{"formula": "strontium disulfide (SrS₂)", "sg": "I4/mcm", "xc": "r2SCAN+rVV10", "magnetic moment per atom [Bohr magnetons per atom]": 0.00}